First-principles data

Within HSEsol, ordered Ga0.75Al0.25P [Pmn2_1] is found to have an electronic part of the relative permittivity (εel) of 8.51, a min ω_opt(Γ) of 80 cm-1 and a wavenumber of the highest vibrational mode at the Brillouin zone center with TO–LO splitting of 469 cm-1. Within HSE06 hybrid DFT, Rb2PtH4 (rubidium platinum hydride) [P4_2/mnm] is found to have an electronic part of the relative permittivity (εel) of 2.66, a n of 1.63, a double refraction of 0.023, a R (below Eg) of 0.058 and an electronic part of the polarisability (αel) of 12.3 Å³ per formula unit. Within r²SCAN and r²SCAN+rVV10, SeS [P2_12_12_1] is found to have an electronic part of the relative permittivity (εel) of 6.42, a lattice contribution to the static dielectric constant of 0.42, a n of 2.53, a double refraction of 0.249, a R (below Eg) of 0.188 and an electronic part of the polarisability (αel) of 8.04 Å³ per formula unit. YZr4O9 (yttrium zirconium oxide) [P1] was studied in HSE06 hybrid DFT, where its electronic part of the relative permittivity (εel) equals 6.20, its n equals 2.49, its double refraction equals 0.742, its R (below Eg) equals 0.182 and its electronic part of the polarisability (αel) equals 26.0 Å³ per formula unit. Within r2SCAN meta-GGA, Tl3VO4 [Imm2] is found to have an electronic part of the relative permittivity (εel) of 5.20, a lattice contribution to the static dielectric constant of 15.5, a n of 2.28, a double refraction of 0.102, a R (below Eg) of 0.152 and an electronic part of the polarisability (αel) of 21.9 Å³ per formula unit. Al4TiO8 (aluminum titanium oxide) [C2/m] was studied in HSE06 hybrid DFT, where its electronic part of the relative permittivity (εel) equals 3.34, its n equals 1.83, its double refraction equals 0.143, its R (below Eg) equals 0.086 and its electronic part of the polarisability (αel) equals 13.8 Å³ per formula unit. Within r2SCAN meta-GGA, α-BaHf(PO4)2 is found to have an electronic part of the relative permittivity (εel) of 2.83, a lattice contribution to the static dielectric constant of 9.51, a n of 1.68, a double refraction of 0.022, a R (below Eg) of 0.065 and an electronic part of the polarisability (αel) of 16.2 Å³ per formula unit. CaAg2Te2 [P-3m1] was studied in r²SCAN and r²SCAN+rVV10, where its electronic part of the relative permittivity (εel) equals 8.07, its lattice contribution to the static dielectric constant equals 5.49, its n equals 2.84, its double refraction equals 0.110, its R (below Eg) equals 0.230 and its electronic part of the polarisability (αel) equals 22.7 Å³ per formula unit.